intermetallic CaRhCu₄ (F-43m)
functional: optB88-vdW
N(E) within ~0.4 eV of E_F: 0.404 states/eV per atom